Computed values

DFT-PBEsol gives Co2BiCu2In in P3m1, no. 156 a unit-cell volume (6 atoms) of 91.03 Å³ and a volume per atom of 15.17 Å³.
DFT-PBE gives HgSe in P3221 a unit-cell volume (6 atoms) of 180.1 Å³.